First-principles data

[PET-MAD-S 1.6 (machine-learned potential)] GeSb2Se4 (I-4m2): volume of the unit cell (14 atoms) = 368.0 Å³, volume per atom = 26.29 Å³
[PBEsol] B2 MgAu (Pm-3m): volume of the unit cell (2 atoms) = 34.52 Å³, volume per atom = 17.26 Å³
[PET-OMat-S (machine-learned potential)] Ni3Au3Sn2 (R-3m): volume of the unit cell (hexagonal axes, 24 atoms) = 399.9 Å³
[PET-OMAD-S (machine-learned potential)] ZrMoSn2S8 (C2/m): volume of the unit cell = 538.1 Å³, number of formula units Z = 2
[PBE] PtNi3Ge4 (P21/m): volume of the unit cell (Z = 2) = 233.0 Å³
[PBE+U] Cu4VNi3O8 (R-3m): volume of the unit cell (hexagonal axes) = 470.9 Å³, number of formula units Z = 3, volume per atom = 9.810 Å³
[PBEsol] hcp Fe (P63/mmc) (remark: doubtful): volume of the unit cell (2 atoms) = 19.80 Å³
[PBE+D3(BJ)] PbGeO3 (Cmcm): volume of the unit cell (20 atoms) = 248.1 Å³, volume per atom = 12.41 Å³
[r²SCAN+U] CaCrTi(PO4)3 (R3c): volume of the unit cell (hexagonal axes, 108 atoms) = 1368 Å³
[rev-vdW-DF2] SO3 (P21/c): volume of the unit cell (16 atoms) = 209.7 Å³
[r2SCAN] Ni5Al3 (P3m1): volume of the unit cell (Z = 1) = 95.85 Å³
[PBEsol+D3(BJ)] AgI (Fm-3m): volume of the unit cell = 204.1 Å³, number of atoms in the cell = 8, volume per atom = 25.51 Å³